Calculated properties

Crystal & Space group & Theory & Result \\
\hline
Ca2Au4Ga3Sn & P-4m2 & r²SCAN & energy above hull 16 meV/atom; cohesive energy 3.54 eV/atom; states at Fermi level 0.38 per eV per atom; unenhanced Sommerfeld coefficient 8.9 mJ/(mol K²); density 9.36 g/cm³; formation energy with spin-orbit coupling -0.592 eV/atom \\
monoclinic AgAu$_4$Ga$_2$ & C2/m, no. 12 & r²SCAN & energy above hull 80 meV/atom; cohesive energy 3.25 eV/atom; states at Fermi level 0.25 per eV per atom; unenhanced Sommerfeld coefficient 4.13 mJ/(mol K²); density 13.66 g/cm³; formation energy with spin-orbit coupling -0.079 eV/atom \\
Nb6MoRu3 & P21/m & r²SCAN & energy above hull 12 meV/atom; cohesive energy 6.58 eV/atom; states at Fermi level 0.39 per eV per atom; unenhanced Sommerfeld coefficient 9.3 mJ/(mol K²); density 9.73 g/cm³ \\
rhombohedral CrTa$_7$ & R$\bar{3}$m, no. 166 & r²SCAN & energy above hull 66 meV/atom; cohesive energy 7.34 eV/atom; states at Fermi level 1.02 per eV per atom; unenhanced Sommerfeld coefficient 19.28 mJ/(mol K²); density 15.62 g/cm³; formation energy with spin-orbit coupling 0.055 eV/atom \\
tetragonal Li$_3$Pt$_4$Ti & I4/mmm, no. 139 & r²SCAN & energy above hull 13 meV/atom; cohesive energy 4.80 eV/atom; states at Fermi level 0.22 per eV per atom; unenhanced Sommerfeld coefficient 4.24 mJ/(mol K²); density 13.24 g/cm³; formation energy with spin-orbit coupling -0.751 eV/atom \\
orthorhombic Al$_6$NiRu$_5$ & Immm, no. 71 & r²SCAN & energy above hull 8 meV/atom; cohesive energy 5.55 eV/atom; states at Fermi level 0.65 per eV per atom; unenhanced Sommerfeld coefficient 18.4 mJ/(mol K²); density 7.70 g/cm³ \\
cubic AgF$_6$PbRb$_2$ & Fm$\bar{3}$m, no. 225 & r²SCAN & energy above hull 31 meV/atom; cohesive energy 3.60 eV/atom; states at Fermi level 0.15 per eV per atom; unenhanced Sommerfeld coefficient 3.5 mJ/(mol K²); density 5.27 g/cm³; formation energy with spin-orbit coupling -2.326 eV/atom \\
monoclinic Al$_2$Au$_4$Cu$_3$ & C2/m, no. 12 & r²SCAN & energy above hull 16 meV/atom; cohesive energy 3.84 eV/atom; states at Fermi level 0.27 per eV per atom; unenhanced Sommerfeld coefficient 5.76 mJ/(mol K²); density 12.9 g/cm³; formation energy with spin-orbit coupling -0.238 eV/atom \\